compound; space group; case; theory; remark; result; lab value
Au2Pd6Re; C2/m; +1% biaxial strain in the (010) plane, other dimensions held; r2SCAN; -; "density of states within about 0.2 eV of the Fermi level 1.111 states/eV per atom; energy relative to the unstrained cell 3.976 meV/atom; mean in-plane stress, positive in tension 3.975 GPa"; -
CaLaIrZn; Amm2; -; PBEsol; -; "density of states within about 0.2 eV of the Fermi level 0.704 states/eV per atom; mean Fermi velocity 3.459 10⁵ m/s; shear modulus (Hill average) 26.51 GPa; Young's modulus (Hill average) 69.72 GPa; Drude plasma energy (mean over directions) 3.417 eV; resistivity times mean free path, ρλ (mean over directions) 18.09 10⁻¹⁶ Ω m²"; -
VGe2; I4/mmm; (100)-oriented surface, 8.1 Å film; PBEsol; -; "density of states within about 0.2 eV of the Fermi level 0.709 states/eV per atom; spin polarisation near the Fermi level 12.76 %; largest spin moment on one atom 1.273 μB"; -
Bi2Pb7; P-31m; -0.8% biaxial strain in the (0001) plane; optB88-vdW; doubtful: the k-mesh, or the interpolation on it, may be too coarse; density of states within about 0.2 eV of the Fermi level 0.629 states/eV per atom; -
Y2NiZn; P21/m; -0.8% uniaxial strain along [001]; r2SCAN; -; "density of states within about 0.2 eV of the Fermi level 0.819 states/eV per atom; energy relative to the unstrained cell 0.111 meV/atom; uniaxial stress, positive in tension -0.220 GPa"; -
NiZr3O; Cmcm; +1% biaxial strain in the (001) plane; optB88-vdW; -; density of states within about 0.2 eV of the Fermi level 0.724 states/eV per atom; -
GaMg2Ge; P2_1/m; (010)-oriented surface, 6.0 Å film; HSE06; -; density of states within about 0.2 eV of the Fermi level 0.237 states/eV per atom; -
Ga5AuTi6; Immm; (001)-oriented surface, 5.9 Å film; LDA; -; density of states within about 0.2 eV of the Fermi level 1.338 states/eV per atom; -
SnPt3Ge2; P6/mmm; on the lattice of SnCo3Ge2; MS0; -; density of states within about 0.2 eV of the Fermi level 0.525 states/eV per atom; -
VTa2WC3; R3m; -; r2SCAN; -; density of states within about 0.2 eV of the Fermi level 0.402 states/eV per atom; -
Pd2IrTe6; P-31m; (10-10)-oriented surface, 18.5 Å film; r²SCAN+SOC; -; density of states within about 0.2 eV of the Fermi level 0.441 states/eV per atom; -
ZnCo4Nb3; R-3m; on the lattice of Cr3Co4Zn; PBEsol; -; density of states within about 0.2 eV of the Fermi level 0.951 states/eV per atom; -
Rb2WF4Cl2; C2/m; (010) surface, 12.3 Å film; r2SCAN; -; density of states within about 0.2 eV of the Fermi level 1.011 states/eV per atom; -
ZrCdNAs; R-3m; on the lattice of ThCdNAs; TM; -; density of states within about 0.2 eV of the Fermi level 0.139 states/eV per atom; -
PdNb5; Cmmm; +2% biaxial strain in the (010) plane; optPBE-vdW; -; "density of states within about 0.2 eV of the Fermi level 0.920 states/eV per atom; energy relative to the unstrained cell 9.643 meV/atom; mean in-plane stress, positive in tension 4.669 GPa"; -
Al5N4Sb; I-4m2; -; r2SCAN; -; density of states within about 0.2 eV of the Fermi level 0.207 states/eV per atom; -
Al5P4As; R-3m; -; PBEsol; -; "density of states within about 0.2 eV of the Fermi level 0.310 states/eV per atom; shear modulus (Hill average) 51.62 GPa; Young's modulus (Hill average) 132.8 GPa; elastic constant C11 170.3 GPa; elastic constant C12 66.32 GPa; elastic constant C13 76.20 GPa"; -
SrAsF; Cmcm; -; vdW-DF3-opt2; doubtful: the k-mesh, or the interpolation on it, may be too coarse; density of states within about 0.2 eV of the Fermi level 0.143 states/eV per atom; -
Cu3TiS4; P-43m; -; HSE12s+SOC; doubtful: the average over energy may be far from the value at the Fermi level itself, and can even change the other way; density of states within about 0.2 eV of the Fermi level 0.625 states/eV per atom; -
MgLa; Cmcm; -; PBEsol; -; "density of states within about 0.2 eV of the Fermi level 1.006 states/eV per atom; mean Fermi velocity 3.232 10⁵ m/s; Drude plasma energy (mean over directions) 3.700 eV; resistivity times mean free path, ρλ (mean over directions) 15.54 10⁻¹⁶ Ω m²"; -
Al4SbSe3; I4/mmm; -; mBEEF; -; density of states within about 0.2 eV of the Fermi level 0.350 states/eV per atom; -
Li8In; I4/mmm; on the lattice of Li8Ag; AM05; doubtful: the k-mesh, or the interpolation on it, may be too coarse; density of states within about 0.2 eV of the Fermi level 0.389 states/eV per atom; -
Cr2LaSi2; I4/mmm; -0.8% uniaxial strain along [110]; PBEsol; -; "density of states within about 0.2 eV of the Fermi level 0.491 states/eV per atom; largest spin moment on one atom 2.184 μB; energy relative to the unstrained cell 0.570 meV/atom; uniaxial stress, positive in tension -1.327 GPa"; -
ω-Fe; P6/mmm; -; HSE06; -; "density of states within about 0.2 eV of the Fermi level 0.418 states/eV per atom; spin polarisation near the Fermi level -47.31 %; largest spin moment on one atom 3.272 μB"; Fe (γ (fcc)): ordered moment 0.7 μB (for Fe, precipitates in fcc copper, 1.5-4.6 K, neutron diffraction)